TiRh₅Si in P4/mmm, no. 123 was studied in r2SCAN, where its interband ε2 (0.5 eV) equals 77, its interband ε2 (0.75 eV) equals 50, its interband ε2 (1 eV) equals 40, its interband ε2 (1.25 eV) equals 38, its interband ε2 (1.5 eV) equals 29 and its interband ε2 (2 eV) equals 24.

CsBaNbSe₄ in P2₁/m, no. 11 was studied in r²SCAN+rVV10, where its electron mass (along b) equals 0.97 m_e, its electron mass (at 4° from a) equals 2.9 m_e and its electron mass (at 4° from the normal to the ab plane) equals 4.4 m_e.

LaNiO₄ in P1̄, no. 2 was studied in optB88-vdW, where its magnetic moment equals 0.14 μB per atom.

Within r²SCAN+SOC, mobile electrons in cubic SrTiO₃ in Pm3̄m, no. 221 is found to have a Seebeck coefficient at 600 K (doping 1e+18 per cm³) of -705 μV/K, a Seebeck coefficient at 600 K (doping 1e+19 per cm³) of -507 μV/K, a Seebeck coefficient at 600 K (doping 1e+20 per cm³) of -312 μV/K and a Seebeck coefficient at 600 K (doping 1e+21 per cm³) of -136 μV/K.

Within r2SCAN, LiSiBO4 in I-4 (at 600 K) is found to have a cubic forces at classical thermal displacements percent of harmonic of 17, a four phonon percent of heat carrying phonons scattering of 12 and a tunnelling percent of conductivity of 5.

Antimony incorporated on the tin sublattice (SbSn) in Zn₂SnSiAs₄ in I4̄, no. 82 was studied in r²SCAN with HSE06 band edges, where its zero phonon line (hole capture at charge 0) equals 1.05 eV, its relaxation energy (hole capture at charge 0) equals 0.17 eV, its mean phonon energy (hole capture at charge 0) equals 26 meV, its lower bound on the Huang Rhys factor (hole capture at charge 0) equals 6.6, its classical barrier to nonradiative capture (hole capture at charge 0) equals 1.14 eV and its emission peak if radiative (hole capture at charge 0) equals 0.88 eV.

Within r²SCAN+U shifted to the HSE06 gap, K₂CaNiF₆ in Fm3̄m, no. 225 is found to have a refractive index at long wavelengths of 1.45, an electronic permittivity of 2.11, a refractive index at 589 nm of 1.46, a Abbe number of 92, an onset of direct absorption at 1 per μm of 6.97 eV and a calculated onset above band gap of 0.25 eV.

Within r²SCAN+rVV10, C₈H₁₅NO₆ in P2₁, no. 4 is found to have a field gradient Vzz (N) of -6.86 ×10²¹ V/m², a field gradient's asymmetry (N) of 0.36, a quadrupole coupling size (N) of 3.39 MHz and a highest NQR line (N) of 2.85 MHz.

Na₃BaCa₂P₂Sb in Amm2, no. 38 was studied in PBEsol, where its longitudinal speed of sound in a polycrystal equals 4.667 km/s, its transverse speed of sound in a polycrystal equals 2.800 km/s and its elastic Debye temperature equals 311.9 K.

Within r2SCAN, UN in R3̄m, no. 166 is found to have a bulk modulus of 189 GPa. When UN (Fm-3m) is measured, the bulk modulus is 193 GPa.

Within HSEsol+SOC, the (100) Cu₂HgSiS₄ surface in I4̄2m, no. 121 (film thickness 5.4 Å) is found to have a surface ionization energy of 6.46 eV.

Within r2SCAN, Cs₂Hg₃Sn₂ in P4̄3m, no. 215 is found to have a density of 6.22 g/cm³, a cohesive energy of 1.50 eV/atom and a states at Fermi level of 0.097 per eV per atom.

C13H16ClCuN3O3 in P-1 was studied in r²SCAN+rVV10, where its field gradient Vzz (Cu) equals -13.4 ×10²¹ V/m², its field gradient's asymmetry (Cu) equals 0.12, its quadrupole coupling size (Cu) equals 71.3 MHz, its highest NQR line (Cu) equals 35.7 MHz, its field gradient Vzz (Cl) equals -3.57 ×10²¹ V/m² and its field gradient's asymmetry (Cl) equals 0.74.

Ni₉RuAl₂ in P4/mmm, no. 123 was studied in r2SCAN, where its site moments (Ru) equals 1.62 μB and its site moments (Al) equals -0.03 μB.

Within HSE06, tungsten incorporated on the germanium sublattice (WGe) in MnCoGe in P6₃/mmc, no. 194 (1/12 substitution) is found to have a density of states within about 0.4 eV of the Fermi level of 0.297 states/eV per atom, a spin polarisation near the Fermi level of -20.20 %, a net spin moment of the cell of 51.53 μB and a largest spin moment on one atom of 3.775 μB.

Within r²SCAN shifted to the HSE06 gap, AgBi₂S₃F in P2₁/m, no. 11 is found to have a calculated onset above band gap of 0.68 eV, an onset of direct absorption at 10 per μm of 2.63 eV, a direct absorption at 589 nm of 0.59 per μm and an efficiency of an ideal solar cell 0.5 μm thick by direct absorption of 12.1 %.